Ba<sub>2</sub>CuInO<sub>3</sub>S in P4/nmm was studied in r²SCAN, where its conventional cell volume (16 atoms) equals 284.9 Å³ and its volume per atom equals 17.81 Å³. Zr<sub>2</sub>VSe<sub>6</sub> in R-3 was studied in rev-vdW-DF2, where its conventional cell volume (hexagonal axes, 27 atoms) equals 627.1 Å³. Cd2Mg2S3Te in P3m1 was studied in PBE, where its conventional cell volume equals 214.2 Å³ and its number of formula units Z equals 1. La<sub>2</sub>Rh in Pnma was studied in PBE, where its conventional cell volume equals 342.6 Å³, its number of formula units Z equals 4 and its volume per atom equals 28.55 Å³. Within r²SCAN, LaPtBN in P4/nmm is found to have a conventional cell volume (8 atoms) of 115.8 Å³. Within PBEsol, Mg<sub>2</sub>Cu<sub>3</sub>Zn<sub>3</sub> in Amm2 is found to have a conventional cell volume (Z = 2) of 225.9 Å³. ordered In<sub>0.5</sub>Ga<sub>0.5</sub>Ni in P4/mmm was studied in PBEsol, where its conventional cell volume equals 53.64 Å³ and its number of atoms in the cell equals 4. Within r²SCAN, LaNiMn<sub>2</sub>N<sub>3</sub> in P2<sub>1</sub>2<sub>1</sub>2<sub>1</sub> is found to have a conventional cell volume of 731.4 Å³ and a number of atoms in the cell of 56. BeHg4Se5 in I-4 was studied in r²SCAN, where its conventional cell volume equals 528.4 Å³ and its number of formula units Z equals 2. GaAl4N2P3 in I-4m2 was studied in PBEsol, where its conventional cell volume (20 atoms) equals 313.8 Å³ and its volume per atom equals 15.69 Å³. LaAsO<sub>3</sub> in R3m was studied in r²SCAN, where its conventional cell volume (hexagonal axes, 15 atoms) equals 302.6 Å³. Within PBEsol, Sr2SiF8 in C2/m is found to have a conventional cell volume of 309.3 Å³ and a number of formula units Z of 2.